Calculated properties

According to HSE, BaLaRuO4 (barium lanthanum ruthenium oxide) [I4mm, No. 107] has a volume per atom of 14.4 A^3/atom. At the r²SCAN level, La2Cu5Ga intermetallic [Cmcm, No. 63] shows a distance between nearest copper atoms of 2.42 Å, a shortest Cu–Ga distance of 2.50 Å and a shortest La–Cu distance of 2.94 Å.